DFT results

We ran DFT (r2SCAN) on RuSrBa2O6 (Fm-3m) and found that its ε′(633 nm) is 6.8 and its imaginary dielectric function ε2(633 nm) is 2.8.
When Ga2CuCr (P4/mmm) is calculated with DFT (r2SCAN), the ε′(633 nm) is 13 and the imaginary dielectric function ε2(633 nm) is 27.
When ZnCu5 (Amm2) is calculated with DFT (r2SCAN), the ε′(633 nm) is -17 and the imaginary dielectric function ε2(633 nm) is 12.
We ran DFT (r2SCAN) on Ga5Co2 (P63/mmc) and found that its ε′(633 nm) is 8.4 and its imaginary dielectric function ε2(633 nm) is 22.
We ran r2SCAN+rVV10 on Eu3O5H4 (P-3m1) and found that its ε′(633 nm) is 2.5 and its imaginary dielectric function ε2(633 nm) is 1.9.
When IrY6S5 (C2/m) is calculated with DFT (r2SCAN), the ε′(633 nm) is -0.62 and the imaginary dielectric function ε2(633 nm) is 9.5.
We ran DFT (r2SCAN) on Ga2Cu4Sc3 (P-3m1) and found that its ε′(633 nm) is -3.0 and its imaginary dielectric function ε2(633 nm) is 16.
We ran DFT (r2SCAN) on Rh6BaSb4 (P-6m2) and found that its ε′(633 nm) is 4.0 and its imaginary dielectric function ε2(633 nm) is 22.
When Ba2NiC2 (P-3m1) is calculated with DFT (r2SCAN), the ε′(633 nm) is 6.7 and the imaginary dielectric function ε2(633 nm) is 6.8.
We ran r2SCAN+rVV10 on La2IrTe (R3m) and found that its ε′(633 nm) is 12 and its imaginary dielectric function ε2(633 nm) is 11.
When Ir3Ge4 (C2/m) is calculated with DFT (r2SCAN), the ε′(633 nm) is 10 and the imaginary dielectric function ε2(633 nm) is 14.
We ran r2SCAN+U on Ba2FeSnO6 (Fm-3m) and found that its ε′(633 nm) is 0.33 and its imaginary dielectric function ε2(633 nm) is 1.2.
When Pt6Pd2B (Fm-3m) is calculated with DFT (r2SCAN), the ε′(633 nm) is -14 and the imaginary dielectric function ε2(633 nm) is 19.
When ScY5 (P-62m) is calculated with DFT (r2SCAN), the ε′(633 nm) is 0.63 and the imaginary dielectric function ε2(633 nm) is 20.
When Hf3Mg2Sc2 (Cmmm) is calculated with DFT (r2SCAN), the ε′(633 nm) is -10 and the imaginary dielectric function ε2(633 nm) is 17.
When BiAgSbS4 (Imma) is calculated with r2SCAN+rVV10, the ε′(633 nm) is 12 and the imaginary dielectric function ε2(633 nm) is 2.8.
We ran DFT (r2SCAN) on MgNiPt2 (Cmmm) and found that its ε′(633 nm) is -7.6 and its imaginary dielectric function ε2(633 nm) is 19.
We ran DFT (r2SCAN) on In4Ir2Y3 (P-6) and found that its ε′(633 nm) is 7.6 and its imaginary dielectric function ε2(633 nm) is 24.
When Pt4BaSi12 (Im-3) is calculated with DFT (r2SCAN), the ε′(633 nm) is -2.2 and the imaginary dielectric function ε2(633 nm) is 10.
We ran DFT (r2SCAN) on AlAu5Ag4 (P4/mmm) and found that its ε′(633 nm) is -19 and its imaginary dielectric function ε2(633 nm) is 9.5.
When Ca2BaSi2 (P21/m) is calculated with DFT (r2SCAN), the ε′(633 nm) is 13 and the imaginary dielectric function ε2(633 nm) is 13.
When Al3CoZr3Si2 (P-62m) is calculated with DFT (r2SCAN), the ε′(633 nm) is 5.1 and the imaginary dielectric function ε2(633 nm) is 24.
When TlTb2 (Pmmn) is calculated with DFT (r2SCAN), the ε′(633 nm) is 0.56 and the imaginary dielectric function ε2(633 nm) is 17.
We ran DFT (r2SCAN) on GaZn2Pt2Ti (Pmc21) and found that its ε′(633 nm) is 5.1 and its imaginary dielectric function ε2(633 nm) is 20.
We ran DFT (r2SCAN) on Zn2Sc6ON (Fm-3m) and found that its ε′(633 nm) is 5.5 and its imaginary dielectric function ε2(633 nm) is 21.
We ran r2SCAN+rVV10 on La2YScO (P4/mmm) and found that its ε′(633 nm) is -6.5 and its imaginary dielectric function ε2(633 nm) is 18.
When WTa (Cmme) is calculated with DFT (r2SCAN), the ε′(633 nm) is -2.3 and the imaginary dielectric function ε2(633 nm) is 22.
When AlZnCo2 (P4/mmm) is calculated with DFT (r2SCAN), the ε′(633 nm) is -4.1 and the imaginary dielectric function ε2(633 nm) is 16.
When PtV2S6 (C2/m) is calculated with r2SCAN+rVV10, the ε′(633 nm) is 11 and the imaginary dielectric function ε2(633 nm) is 9.7.
When Y6As3TeSe2 (C2/m) is calculated with r2SCAN+rVV10, the ε′(633 nm) is 3.8 and the imaginary dielectric function ε2(633 nm) is 1.5.
When YZrCu6 (Pmm2) is calculated with DFT (r2SCAN), the ε′(633 nm) is -4.2 and the imaginary dielectric function ε2(633 nm) is 16.
We ran DFT (r2SCAN) on ThRuH3 (Cmcm) and found that its ε′(633 nm) is 13 and its imaginary dielectric function ε2(633 nm) is 9.7.